Simulation summary

formula; symmetry; system; method; average volume per atom [Å3/atom]
Ba3 O7 Ti2; Fmm2; at 7.5 GPa; rev-vdW-DF2; 14